lithium strontium manganese bromide Li$_{2}$SrMnBr$_{6}$ (R3, No. 146) by r²SCAN+U+rVV10 => density-of-states mass of conduction electrons 12 mₑ, effective DOS N$_{c}$ (T = 300 K) 1.1e+21 per cm³, energy distance to the next-lowest conduction band with the same spin orientation 0.01 eV, energy distance to the bottom of the conduction band of opposite spin 0.00 eV, hole mass 5.9 mₑ, hole DOS effective mass 7.8 mₑ
rubidium sodium zinc antimonide RbNaZn$_{2}$Sb$_{2}$ (P$\bar{3}$m1, No. 164) by r²SCAN+rVV10 => density-of-states mass of conduction electrons 0.35 mₑ, effective DOS N$_{c}$ (T = 300 K) 5.2e+18 per cm³, splitting between the lowest and second-lowest conduction bands 0.11 eV, hole mass 0.36 mₑ, hole DOS effective mass 0.90 mₑ, valence band effective density of states N$_{v}$ at room temperature 2.2e+19 per cm³
Tl3NdEr2S6 (C2/m) by r²SCAN+rVV10 => density-of-states mass of conduction electrons 2.8 mₑ, effective DOS N$_{c}$ (T = 300 K) 1.2e+20 per cm³, splitting between the lowest and second-lowest conduction bands 0.01 eV, hole mass 0.36 mₑ, hole DOS effective mass 0.40 mₑ, valence band effective density of states N$_{v}$ at room temperature 6.3e+18 per cm³
O$_{6}$PtSrTe (P312, No. 149) by r²SCAN => density-of-states mass of conduction electrons 5.2 mₑ, effective DOS N$_{c}$ (T = 300 K) 3e+20 per cm³, splitting between the lowest and second-lowest conduction bands 0.43 eV, hole mass 5.5 mₑ, hole DOS effective mass 8.8 mₑ, valence band effective density of states N$_{v}$ at room temperature 6.6e+20 per cm³
intermetallic Ta$_{2}$RuPtSn$_{2}$ (I$\bar{4}$2d, No. 122) by r²SCAN => density-of-states mass of conduction electrons 0.75 mₑ, effective DOS N$_{c}$ (T = 300 K) 1.6e+19 per cm³, splitting between the lowest and second-lowest conduction bands 0.00 eV, hole mass 1.2 mₑ, hole DOS effective mass 4.1 mₑ, valence band effective density of states N$_{v}$ at room temperature 2.1e+20 per cm³
strontium copper hydride SrCuH$_{3}$ (Cmc2$_{1}$, No. 36) by r²SCAN => density-of-states mass of conduction electrons 0.76 mₑ, effective DOS N$_{c}$ (T = 300 K) 1.7e+19 per cm³, splitting between the lowest and second-lowest conduction bands 0.84 eV, hole mass 0.55 mₑ, hole DOS effective mass 0.54 mₑ, valence band effective density of states N$_{v}$ at room temperature 9.9e+18 per cm³
calcium metaborate(II) by r²SCAN => density-of-states mass of conduction electrons 0.63 mₑ, effective DOS N$_{c}$ (T = 300 K) 1.3e+19 per cm³, splitting between the lowest and second-lowest conduction bands 0.48 eV, hole mass 12 mₑ, hole DOS effective mass 16 mₑ, valence band effective density of states N$_{v}$ at room temperature 1.6e+21 per cm³
BFO (R3m, No. 160) by r²SCAN+U => density-of-states mass of conduction electrons 1.9 mₑ, effective DOS N$_{c}$ (T = 300 K) 6.5e+19 per cm³, energy distance to the next-lowest conduction band with the same spin orientation 0.21 eV, hole mass 1.4 mₑ, hole DOS effective mass 4.1 mₑ, valence band effective density of states N$_{v}$ at room temperature 2.1e+20 per cm³